DFT results

Within PBEsol, orthorhombic IrRuW₂O₈ [Cmm2] is found to have a cell volume of 260.3 Å³ and a number of atoms in the cell of 24.
Within r²SCAN+D4, tetragonal Cs₂IBr [P4/mmm] is found to have a volume of the unit cell of 176.0 Å³, a number of formula units Z of 1 and a volume per atom of 44.00 Å³.
Within HSE06, tetragonal Sn₂InAu [P4mm] (remark: doubtful: it relaxed to a cell whose proportions differ from the given one's by over 8%) is found to have a unit cell volume (Z = 1) of 96.02 Å³.
Within optB88-vdW, trigonal Sn₂Ge₇Si₃ [P3m1] is found to have a unit cell volume (12 atoms) of 301.3 Å³.
Within r2SCAN, AlZr₂N MAX phase is found to have a unit cell volume (8 atoms) of 131.3 Å³.
Within r2SCAN, CdZnGa4Se4S4 [P-42m] is found to have a cell volume V of 326.5 Å³, a number of formula units Z of 1 and a volume per atom of 23.32 Å³.
trigonal Zn₅CaAs₄ [P3̄m1] was studied in PBEsol, where its volume of the unit cell (10 atoms) equals 192.1 Å³.
Pb4Se3S [Pm-3m] was studied in LDA, where its cell volume (8 atoms) equals 211.5 Å³.
Within r²SCAN+rVV10, YAl3C3 [R3m] is found to have a unit cell volume (hexagonal axes) of 263.1 Å³, a number of formula units Z of 3 and a volume per atom of 12.53 Å³.
Within r²SCAN+rVV10, hexagonal BaLiSb [P6₃/mmc] is found to have a cell volume (6 atoms) of 189.7 Å³.
monoclinic Al₄Co₃ [C2/m] was studied in PBEsol, where its cell volume equals 192.7 Å³, its number of formula units Z equals 2 and its volume per atom equals 13.76 Å³.
B1 tantalum carbide was studied in r²SCAN+SOC, where its cell volume V equals 88.73 Å³ and its number of formula units Z equals 4.